Simulation summary

Calculations on monoclinic CaZn₃Ge₂ (calcium zinc germanide) (space group C2/m) with r²SCAN yield an Im ε_inter at ħω = 0.5 eV of 28, an Im ε_inter at ħω = 0.75 eV of 27, an Im ε_inter at ħω = 1 eV of 32, an Im ε_inter at ħω = 1.25 eV of 27, an Im ε_inter at ħω = 1.5 eV of 26 and an Im ε_inter at ħω = 2 eV of 30.
Calculations on NbRh6Zn5 (space group Cmmm) with r²SCAN yield an Im ε_inter at ħω = 3 eV of 19 and an Im ε_inter at ħω = 5 eV of 8.2.
With r²SCAN, we obtain for tetragonal intermetallic MgHf₄Rh₅ (space group P4/mmm) an Im ε_inter at ħω = 3 eV of 9.5 and an Im ε_inter at ħω = 5 eV of 13.
With r²SCAN, we obtain for CaRhAs2 (space group Cmcm) an Im ε_inter at ħω = 3 eV of 7.8 and an Im ε_inter at ħω = 5 eV of 7.6.
With r²SCAN, we obtain for tetragonal KRh₂P₂ (potassium rhodium phosphide) (space group I4/mmm) an Im ε_inter at ħω = 3 eV of 11 and an Im ε_inter at ħω = 5 eV of 4.3.
Calculations on tetragonal Sr₂RhPd₃Ge₄ (strontium rhodium palladium germanide) (space group P4̄m2) with r²SCAN yield an Im ε_inter at ħω = 3 eV of 5.5 and an Im ε_inter at ħω = 5 eV of 6.7.
Calculations on Hf3Ga5 (space group Cmcm) with r²SCAN yield an Im ε_inter at ħω = 0.5 eV of 48, an Im ε_inter at ħω = 0.75 eV of 36, an Im ε_inter at ħω = 1 eV of 30, an Im ε_inter at ħω = 1.25 eV of 28, an Im ε_inter at ħω = 1.5 eV of 25 and an Im ε_inter at ħω = 2 eV of 21.
With r²SCAN, we obtain for body-centered cubic gold an Im ε_inter at ħω = 3 eV of 5.4 and an Im ε_inter at ħω = 5 eV of 4.3.